## CrCu4FeSe8Si2 in Amm2
r2SCAN meta-GGA results
density: 5.119 g/cm^3
mean nearest-neighbor separation: 2.350 angstrom
a: 7.991 angstrom
unit-cell edge length b: 7.992 angstrom
c lattice constant: 10.67 angstrom
Fe–neighbour distance averaged over the 4 closest atoms: 2.485 angstrom

## CF7Ti in P1
r2SCAN+U+rVV10 results
density: 2.78 g/cm^3
formation energy with respect to competing phases: 28 meV per atom

## CuGeC in P3
r2SCAN meta-GGA results
density: 5.20 g/cm^3
formation energy with respect to competing phases: 115 meV per atom
cohesive energy (E_coh): 5.01 eV per atom
D(EF): 0.16 per eV per atom

## a-Al0.76Zr0.24O0.81N0.54
r2SCAN+rVV10 results
remark: a learned potential made the glass
density: 3.85 g/cm^3

## amorphous 55.2Al2O3–22.4ZrO2–17.6SiO2–4.8Ta2O5 (mol%)
r2SCAN+rVV10 results
remark: a learned potential made the glass
density: 3.894 g/cm^3
modulus of elasticity: 140.766 GPa
avg. CN of cations: 4.862
average bond length: 1.865 angstrom
ΔE_form: -3.229 eV per atom

## AgPd2PtS4 in P42/m
r2SCAN meta-GGA results
density: 7.26 g/cm^3
formation energy with respect to competing phases: 36 meV per atom
cohesive energy (E_coh): 3.93 eV per atom
D(EF): 0.28 per eV per atom

## a-Si0.84B0.16O0.231N1.126
r2SCAN+rVV10 results
remark: a learned potential made the glass
density: 2.876 g/cm^3
modulus of elasticity: 218.459 GPa
avg. CN of cations: 3.845
average bond length: 1.693 angstrom
ΔE_form: -1.301 eV per atom

## CTi3 in Cm
r2SCAN meta-GGA results
density: 4.56 g/cm^3
formation energy with respect to competing phases: 20 meV per atom
cohesive energy (E_coh): 5.96 eV per atom
D(EF): 0.51 per eV per atom